Simulation summary

Sn3PbS3Se [Cm] by AM05 -> volume of the unit cell (16 atoms) 398.4 Å³, volume per atom 24.90 Å³
HfZrMo [I4mm] by DFT (PBEsol) -> volume of the conventional unit cell 115.7 Å³, number of atoms in the cell 6
Ru6CoNiSi4 [Pm] by PET-OMat-S (machine-learned potential) -> unit cell volume 152.7 Å³, number of formula units Z 1, volume per atom 12.73 Å³
Ag2ZnSnS4 (silver zinc tin sulfide) [I-42m] by DFT (PBEsol) -> cell volume 355.9 Å³, number of atoms in the cell 16, volume per atom 22.25 Å³